When a single copper impurity atom in VCr2C in Cmcm, orthorhombic is calculated with r²SCAN (remark: it replaces V; with a chemical potential of -1.2 eV for the replaced atom), the heat of solution with respect to the pure elemental solute is 0.70 eV.

We ran r²SCAN on dilute O_{N} in Ti2AlN MAX phase (remark: with a chemical potential of -3.98 eV for the replaced atom) and found that its heat of solution with respect to the pure elemental solute is -5.23 eV.

When a dilute Si solute in BiTi8O7 in Cmmm is calculated with r²SCAN (remark: it replaces Bi; with a chemical potential of -0.05 eV for the replaced atom), the heat of solution with respect to the pure elemental solute is -1.03 eV.

We ran r²SCAN on dilute C_{Ge} in A15 triniobium germanide in Pm-3n, cubic (remark: with a chemical potential of -1.53 eV for the replaced atom) and found that its heat of solution with respect to the pure elemental solute is 2.09 eV.

We ran r²SCAN on dilute O_{N} in Hf3Al3N in Fd-3m, cubic (remark: with a chemical potential of -3.4 eV for the replaced atom) and found that its heat of solution with respect to the pure elemental solute is -5.01 eV.

We ran r²SCAN on a single phosphorus impurity atom in alpha-hafnium metal (remark: it replaces Hf) and found that its heat of solution with respect to the pure elemental solute is -0.60 eV, its ΔH_sol at saturation is 2.84 eV and its misfit volume ΔV is -13.7 Å³ per solute atom.

We ran r²SCAN on a single molybdenum impurity atom in antiperovskite Ti3AlN (remark: it replaces Al; with a chemical potential of -0.78 eV for the replaced atom) and found that its heat of solution with respect to the pure elemental solute is -0.20 eV.

We ran r²SCAN on a single aluminum impurity atom in α-elemental tin in Fd-3m, cubic (remark: it replaces Sn) and found that its heat of solution with respect to the pure elemental solute is 0.22 eV, its ΔH_sol at saturation is 0.22 eV and its misfit volume ΔV is -13.2 Å³ per solute atom.